Computed values

HfVS2Se2 (C2/m), sheet, 1 layer | PBEsol+DMFT | γ_el: 25.074 mJ/(mol K²)
TiFeNiAl (No. 216), under biaxial strain of +4.5% in the (001) plane | PBEsol+DMFT | γ_el: 10.952 mJ/(mol K²)